Ag2HgSnTeSe3 (Cm) was studied in r2SCAN+rVV10, where its principal component of the electric field gradient at the silver site equals -4.63 ×10²¹ V/m², its EFG asymmetry (Ag) equals 0.55, its principal component of the electric field gradient at the tin site equals -1.42 ×10²¹ V/m², its EFG asymmetry (Sn) equals 0.28, its principal component of the electric field gradient at the tellurium site equals -40.9 ×10²¹ V/m² and its EFG asymmetry (Te) equals 0.84.
Within r²SCAN, La3NiSn7 (Amm2) (remark: metallic, and in good metals electrons carry most of the heat) is found to have a K/μ of 1.80, a speed of longitudinal sound waves of 3.87 km/s, a S-wave velocity V_S of 2.19 km/s, a mean acoustic wave velocity of 2.43 km/s, a Debye temperature (Θ_D) of 242 K and a minimum phonon thermal conductivity of 0.51 W/mK.
Ta2Ni4Al3Ge3 (I4/mmm) was studied in LDA (remark: doubtful: it includes the strain energy of another functional's geometry), where its E_form equals -0.34 eV/atom.
A Nb-for-Sn substitution next to a Sb-for-Sn substitution in cassiterite (tin dioxide) was studied in HSE06, where its spin magnetic moment in the +2 charge state equals 0 Bohr magnetons and its spin magnetic moment in the +1 charge state equals 1 Bohr magnetons.